Q: What does r2SCAN+rVV10 give for LuCdInSe₃ (Cmcm, No. 63)?
A: The conventional cell volume (24 atoms) is 638.2 Å³ and the volume per atom is 26.59 Å³.

Task: estimate the r2SCAN+D3 result for zinc-blende ZnSe (F-43m).
Answer: conventional cell volume 179.0 Å³, number of formula units Z 4 and volume per atom 22.37 Å³

Task: estimate the HSEsol result for Ge₂SnS₂Se (P3m1, No. 156).
Answer: conventional cell volume 133.0 Å³ and number of formula units Z 1

Task: estimate the r2SCAN result for Y₃Pt (Pnma, No. 62).
Answer: conventional cell volume 448.6 Å³, number of atoms in the cell 16 and volume per atom 28.04 Å³

Task: estimate the rVV10 result for WSeTe (P-3m1, No. 164).
Answer: conventional cell volume 144.2 Å³ and number of atoms in the cell 6

Q: What does PBEsol give for BaLaAlS₄ (P2₁/m, No. 11)?
A: The conventional cell volume (14 atoms) is 348.8 Å³.

Task: estimate the vdW-DF-C09 result for CdNbPt₂ (P4/mmm, No. 123).
Answer: conventional cell volume (Z = 1) 65.64 Å³

Task: estimate the PBEsol result for HfNb₃Co₈Al₄ (Pm-3m, No. 221).
Answer: conventional cell volume (16 atoms) 206.1 Å³ and volume per atom 12.88 Å³

Q: What does PW91 give for Zr2GeSiO8 (I-4)?
A: The conventional cell volume (24 atoms) is 250.7 Å³.

Task: estimate the MS2 result for rock-salt NaH.
Answer: conventional cell volume 108.5 Å³ and number of formula units Z 4

Q: What does SevenNet-l3i5 (machine-learned potential) give for TaNbO5 (Amm2)?
A: The conventional cell volume (14 atoms) is 200.1 Å³ and the volume per atom is 14.29 Å³.

Task: estimate the r2SCAN result for LiLa₂N₆ (C2/m, No. 12).
Answer: conventional cell volume 277.6 Å³ and number of formula units Z 2